Calculated properties

DFT-PBEsol run on NaNCO [R3m], -1.2% biaxial strain in the (0001) plane finished: min. optical phonon freq. at Γ (imag. as negative) = 122.0 cm-1, average ε∞ = 2.218, zero-frequency electronic refractive index (directional average) = 1.489, birefringence n∥ − n⊥ relative to the optic axis = 0.263; vs measured: unstrained NaNCO (F5_1 type, R3m): refractive index = 1.389 (at 589 nm, in the basal plane)